{"formula": "SrMgZn2F8", "sg": "Cmmm", "case": "(010) surface, 7.0 Å film", "xc": "HSE06", "theoretical band gap [eV]": 6.95}
{"formula": "Ga6ZnSr5S15", "sg": "Ama2", "xc": "r²SCAN", "band centre from the valence band top (filled shells, S 3p) [eV]": -1.88}
{"formula": "FeMn2N3", "sg": "Cmcm", "xc": "r²SCAN", "energy of formation [eV/atom]": -0.40}
{"formula": "Au2IrSc5", "sg": "Pbam", "xc": "r²SCAN", "volume [Å³/atom]": 20.2}
{"formula": "VPdCaO5", "sg": "P-1", "case": "at 600 K", "xc": "r²SCAN", "frequency below which heat is carried in 100 nm grains (50%) [cm-1]": 78, "frequency below which heat is carried in 100 nm grains (90%) [cm-1]": 564}
{"formula": "Sn3AuPd5", "sg": "P63/mcm", "xc": "r²SCAN", "energy of formation [eV/atom]": -0.44}
{"formula": "C9H6OS", "sg": "Pc", "xc": "r2SCAN+rVV10", "energy of formation [eV/atom]": -0.07}
{"formula": "La3S4/InAlAs2 (001) contact", "xc": "r²SCAN", "interface energy [J/m²]": 0.47}
{"formula": "CaInMoF6", "sg": "P-31c", "xc": "r2SCAN+U", "mean Bader basin volume (Ca) [Å³]": 12.2, "mean Bader basin volume (In) [Å³]": 30.6, "mean Bader basin volume (Mo) [Å³]": 13.3, "mean Bader basin volume (F) [Å³]": 17.5}
{"formula": "La5C2Br9", "sg": "Pnma", "xc": "r2SCAN+rVV10", "energy above hull [meV/atom]": 0.0, "cohesive energy [eV/atom]": 5.05, "density [g/cm³]": 5.17}
{"formula": "NbPbS2", "sg": "P63/mmc", "xc": "r²SCAN", "wavelength (dip in reflectance) [nm]": 690, "reflectance (dip in reflectance) [%]": 35}
{"formula": "Zn4AuCa2Ge3", "sg": "P-4m2", "xc": "r²SCAN", "permittivity at 633 nm (ε1)": 6.2, "permittivity at 633 nm (ε2)": 16}